Simulation summary

| formula | space group | case | theory | result |
|---|---|---|---|---|
| LaVO4 | P21/c | interstitial O | r2SCAN with HSE06 band edges | number of unpaired electrons (q = +2) 0.00; number of unpaired electrons (q = +1) 1; number of unpaired electrons (q = 0) 0.00; number of unpaired electrons (q = -2) 0.00 |
| Zr$_{0.5}$Cr$_{0.5}$B$_2$ | P6/mmm, no. 191 | disordered solid solution | r2SCAN | site-averaged size of the atomic-sphere spin moment on chromium 2.25 μB |
| Hf$_2$VCr$_2$N$_5$ | R3m, no. 160 | - | PBEsol+DMFT | largest paramagnetic-state d-shell local moment at long times 1.816 μB; largest instantaneous d-shell magnetic moment 2.377 μB |
| Heusler TiCo$_2$Si(110) slab | - | t$_{film}$ = 8.0 Å | PBEsol | specific surface energy 2.11 J m⁻² |